compound, space group, functional, result
Ge₃S₂Se₄, P3̄m1, vdW-DF2, unit cell volume (9 atoms) 229.3 Å³; volume per atom 25.48 Å³
Mg2SnSiN4, Ama2, PBEsol, unit cell volume 391.4 Å³; number of formula units Z 4
K₂Na₂SnO₄, C2/m, PET-OMat-S (machine-learned potential), unit cell volume (Z = 2) 299.6 Å³; volume per atom 16.64 Å³
rock-salt VC, Fm3̄m, SevenNet-l3i5 (machine-learned potential), unit cell volume (8 atoms) 72.06 Å³; volume per atom 9.008 Å³
CsKTl2O2, Cm, PBEsol, unit cell volume 309.4 Å³; number of formula units Z 2
Ba2CuMn2F14, C2/c, r2SCAN+U, unit cell volume (Z = 4) 1085 Å³; volume per atom 14.28 Å³
AgIn, Pm-3m, PBE+D3, unit cell volume 41.95 Å³; number of atoms in the cell 2
MoSSe, P3̄m1, LDA, unit cell volume (6 atoms) 109.5 Å³
Zr₂TiSiO₈, Pm, PBEsol, unit cell volume (12 atoms) 143.9 Å³
AlN, F-43m, PBEsol, unit cell volume (Z = 4) 83.89 Å³; volume per atom 10.49 Å³
Ag3NbS4, P-43m, PET-OMAD-S (machine-learned potential), unit cell volume (8 atoms) 211.2 Å³; volume per atom 26.39 Å³
InMoO₄, C2/m, r2SCAN+rVV10, unit cell volume (24 atoms) 283.2 Å³
Li₂Mn₂PAs, P4mm, PBE, unit cell volume 93.44 Å³; number of formula units Z 1
MgHg₂Zn₂Te₅, C222₁, r²SCAN, unit cell volume 1291 Å³; number of formula units Z 4; volume per atom 32.28 Å³
AuNi₂, I4/mmm, PBEsol, unit cell volume (Z = 2) 75.66 Å³
BeZnS₂, Pmn2₁, LDA, unit cell volume 128.3 Å³; number of atoms in the cell 8
Ti₂Ni₃Cu₃, R32, MACE-MPA-0 (machine-learned potential), "unit cell volume (hexagonal axes, 24 atoms) 302.8 Å³"
ScCuZnAl, F4̄3m, PET-OMAD-S (machine-learned potential), unit cell volume (16 atoms) 239.9 Å³
Sc₄HfNbCo₆, I4/mmm, PBEsol, unit cell volume 352.7 Å³; number of atoms in the cell 24; volume per atom 14.70 Å³
BaIr₂B₂C, I4/mmm, r²SCAN, unit cell volume (Z = 2) 164.8 Å³
Tl₂ZnF₄, I4/mmm, PBEsol, unit cell volume (Z = 2) 231.4 Å³; volume per atom 16.53 Å³
BNO₄, I4̄, PBEsol, unit cell volume 96.72 Å³; number of formula units Z 2
RbBF₄, F4̄3m, PBE, unit cell volume 488.2 Å³; number of formula units Z 4
La₈Ir₄In, C2/m, r²SCAN, unit cell volume (26 atoms) 806.5 Å³; volume per atom 31.02 Å³